When niobium incorporated on the zirconium sublattice (Nb(Zr)) in SrZrO3 (strontium zirconium oxide) (Pnma, orthorhombic) is calculated with HSE06, the emission linewidth at 300 K for hole capture by the 0 charge state is 0.71 eV.

We ran r2SCAN+rVV10 with HSE06 band edges on O on As's site in K3Ag3As2 (R-3m) and found that its emission linewidth at 300 K for hole capture by the -1 charge state is 0.28 eV.

When an antimony monovacancy (V(Sb)) in K2ZnSb(SH)S3 (P-1, triclinic) is calculated with r2SCAN with HSE06 band edges (remark: further charges may be stable), the emission linewidth at 300 K for hole capture by the -3 charge state is 0.37 eV.

We ran r2SCAN+rVV10 with HSE06 band edges on niobium incorporated on the tungsten sublattice (Nb(W)) in WO2Cl2 (tungsten dioxydichloride) (Pmc21, orthorhombic) and found that its free-to-bound emission linewidth at 300 K (electron capture in charge state 0) is 0.68 eV.

We ran r2SCAN with HSE06 band edges on interstitial molybdenum (Mo(i)) in In2MoO6 (P42/mnm, tetragonal) (remark: further charges may be stable) and found that its emission linewidth at 300 K for hole capture by the +5 charge state is 0.48 eV.

When Hf on Sr's site in Sr2Hf3O8 (C2/m) is calculated with r2SCAN with HSE06 band edges (remark: further charges may be stable), the emission linewidth at 300 K for hole capture by the +1 charge state is 0.71 eV.

When sulfur incorporated on the oxygen sublattice (S(O)) in TeSeO4 (Cc, monoclinic) (Wyck. 4a, frac. coords. 0.5 0.25 0.82) is calculated with r2SCAN with HSE06 band edges (remark: further charges may be stable), the emission linewidth at 300 K for hole capture by the -2 charge state is 0.57 eV.

When P on S's site in NbS3 (P21/c) (site 4e at 0.13 0.07 0.92) is calculated with r2SCAN+rVV10 with HSE06 band edges, the emission linewidth at 300 K for hole capture by the -1 charge state is 0.29 eV.

When Ga on N's site in Ca3Ga2N4 (C2/c) (site 8f at 0.12 0.33 0.02) is calculated with r2SCAN with HSE06 band edges (remark: further charges may be stable), the emission linewidth at 300 K for hole capture by the -1 charge state is 0.46 eV.

We ran r2SCAN with HSE06 band edges on manganese incorporated on the gallium sublattice (Mn(Ga)) in CuAu-ordered GaAs0.5P0.5 and found that its free-to-bound emission linewidth at 300 K (electron capture in charge state 0) is 0.23 eV.

When Zr on Lu's site in Na2LuMoO4(PO4) (Ibca) is calculated with r2SCAN with HSE06 band edges (remark: further charges may be stable), the emission linewidth at 300 K for hole capture by the 0 charge state is 0.82 eV.

When Sb on Zr's site in ZrO2 (Pca21) is calculated with r2SCAN with HSE06 band edges, the emission linewidth at 300 K for hole capture by the -1 charge state is 0.63 eV.

When nitrogen incorporated on the sulfur sublattice (N(S)) in RhSF (P3m1, trigonal) is calculated with r2SCAN+rVV10 with HSE06 band edges, the emission linewidth at 300 K for hole capture by the -1 charge state is 0.42 eV.

When a sodium monovacancy (V(Na)) in K6Na3GaSb4 (P63/mmc, hexagonal) is calculated with r2SCAN+rVV10 with HSE06 band edges (remark: further charges may be stable), the free-to-bound emission linewidth at 300 K (electron capture in charge state 0) is 0.36 eV.

We ran r2SCAN with HSE06 band edges on a fluorine monovacancy (V(F)) in ScRhF6 (R-3, rhombohedral) and found that its free-to-bound emission linewidth at 300 K (electron capture in charge state +1) is 0.72 eV.

When manganese incorporated on the lithium sublattice (Mn(Li)) in Li3NbO4 (trilithium niobate) (P2/c, monoclinic) (Wyck. 2f, x/a = 0.5, y/b = 0.87, z/c = 0.25) is calculated with r2SCAN with HSE06 band edges (remark: further charges may be stable), the free-to-bound emission linewidth at 300 K (electron capture in charge state +3) is 0.74 eV.

When O vacancy in CrVO4-type InPO4 (Cmcm) (site 8f at 0 0.25 0.06) is calculated with r2SCAN with HSE06 band edges (remark: further charges may be stable), the free-to-bound emission linewidth at 300 K (electron capture in charge state +1) is 0.86 eV.

When an indium-on-vanadium antisite defect (In(V)) in wolframite-type indium orthovanadate (P2/c, monoclinic) is calculated with r2SCAN with HSE06 band edges (remark: further charges may be stable), the free-to-bound emission linewidth at 300 K (electron capture in charge state -1) is 0.50 eV.

We ran r2SCAN with HSE06 band edges on Nd on Dy's site in monoclinic Dy2O3 (C2/m) (site 4i at 0.14 0 0.49) (remark: further charges may be stable) and found that its free-to-bound emission linewidth at 300 K (electron capture in charge state +1) is 0.64 eV.

When interstitial oxygen (O(i)) in Li4GeO4 (lithium orthogermanate) (Cmcm, orthorhombic) is calculated with r2SCAN with HSE06 band edges (remark: further charges may be stable), the emission linewidth at 300 K for hole capture by the -2 charge state is 0.69 eV.

We ran r2SCAN with HSE06 band edges on a fluorine monovacancy (V(F)) in matlockite-type strontium fluoride chloride (P4/nmm, tetragonal) and found that its emission linewidth at 300 K for hole capture by the 0 charge state is 0.65 eV.

We ran r2SCAN with HSE06 band edges on manganese incorporated on the titanium sublattice (Mn(Ti)) in pyrochlore thulium dititanate (remark: further charges may be stable) and found that its emission linewidth at 300 K for hole capture by the -1 charge state is 0.68 eV.

We ran r2SCAN with HSE06 band edges on N on O's site in Ti3Sn7O20 (Cmmm) (site 4h at 0.19 0 0.5) and found that its emission linewidth at 300 K for hole capture by the -1 charge state is 0.60 eV.

We ran r2SCAN with HSE06 band edges on magnesium incorporated on the yttrium sublattice (Mg(Y)) in Y2WO6 (yttrium oxytungstate) (P212121, orthorhombic) (Wyck. 4a, frac. coords. 0.02 0.1 0.47) and found that its free-to-bound emission linewidth at 300 K (electron capture in charge state 0) is 0.69 eV.